First-principles data

r2SCAN+rVV10 gives Nd7AsBr12 [R-3] a mean Bader basin volume V_Bader of Nd of 21.5 Å3, a mean Bader basin volume V_Bader of As of 32.1 Å3 and a mean Bader basin volume V_Bader of Br of 38.4 Å3.